DFT results

Crystal	Space group	Functional	Result
YInSe3	P21/m	rev-vdW-DF2	unit cell volume 303.9 Å³; number of atoms in the cell 10; volume per atom 30.39 Å³
ThTeO4	P2/c	r²SCANh	unit cell volume (12 atoms) 172.3 Å³
tantalum diselenide (TaSe2)	R-3m	rVV10	unit cell volume (hexagonal axes, Z = 3) 208.6 Å³
AuSnSb	P3m1	HSEsol	unit cell volume 72.22 Å³; number of atoms in the cell 3
LuPaO4	I41/amd	DFT-r2SCAN	unit cell volume 302.2 Å³; number of atoms in the cell 24; volume per atom 12.59 Å³
Na2BiSbSe4	P2/m	DFT-PBEsol	unit cell volume 206.9 Å³; number of atoms in the cell 8
BaPtAuSn2	P4/nmm	DFT-r2SCAN	unit cell volume 251.4 Å³; number of formula units Z 2
CuCdVO4	Cmcm	DFT (LDA)	unit cell volume 336.3 Å³; number of atoms in the cell 28; volume per atom 12.01 Å³
NaCd2GaSeS3	Cm	PET-MAD-S 1.6 (machine-learned potential)	unit cell volume 399.7 Å³; number of atoms in the cell 16
HfNbC2	P4/mmm	DFT-PBEsol	unit cell volume 46.27 Å³; number of formula units Z 1
strontium hexafluorogermanate (SrGeF6)	R-3	DFT-HSE06	unit cell volume (hexagonal axes) 422.8 Å³; number of atoms in the cell 24
TiMo	Cmmm	DFT-PBE	unit cell volume (4 atoms) 63.84 Å³; volume per atom 15.96 Å³
TiAl2	P63/mmc	DFT-PBEsol	unit cell volume 188.2 Å³; number of atoms in the cell 12
NbO2I	Pnma	DFT-r2SCAN	unit cell volume (Z = 4) 349.9 Å³
CaTl2Sn	P4/mmm	DFT-PBEsol	unit cell volume (4 atoms) 106.6 Å³
nickel germanide (NiGe)	F-43m	PET-OMat-S (machine-learned potential)	unit cell volume (Z = 4) 150.2 Å³; volume per atom 18.78 Å³